Simulation summary

According to GGA-PBEsol, Cs2CdCl3I [I4mm] has a lowest optical phonon at the zone centre (negative if imaginary) of 32.88 cm⁻¹, a mean electronic relative permittivity of 3.231, a long-wavelength refractive index (mean over directions) of 1.798 and a birefringence (extraordinary less ordinary index) of -0.013.